{"compound": "tetragonal PdO", "space_group": "P42/mmc", "method": "DFT-PBEsol", "absolute entropy at 298.15 K [J/(mol K)]": 40.94, "experiment": "standard entropy = 39.3 J/(mol K) (298 K)"}
{"compound": "trigonal Ga3AlP4", "space_group": "P3m1", "method": "PET-OMAD-S (machine-learned potential)", "absolute entropy at 298.15 K [J/(mol K)]": 208.00}